## Ba2SrPbTe4 in P2/m
r2SCAN results
lowest optical phonon at the zone centre (negative if imaginary): 32.17 cm⁻¹
mean electronic relative permittivity: 6.856
long-wavelength refractive index (mean over directions): 2.619